Computed values

| formula | space group | theory | Bader partial charge averaged over Sr sites [e] | Bader partial charge averaged over Rh sites [e] | Bader partial charge averaged over Pd sites [e] | Bader partial charge averaged over In sites [e] |
|---|---|---|---|---|---|---|
| orthorhombic Sr2RhPdIn4 | Amm2 | r²SCAN | 1.35 | -1.17 | -1.09 | -0.11 |